Calculated properties

Fe<sub>2</sub>Al [I4<sub>1</sub>/amd] was studied in DFT (PBEsol), where its unit cell volume equals 283.8 Å³, its number of atoms in the cell equals 24 and its volume per atom equals 11.82 Å³.
Within r2SCAN meta-GGA, CdZn<sub>2</sub>S<sub>3</sub> [I-4m2] is found to have a unit cell volume (Z = 2) of 256.4 Å³.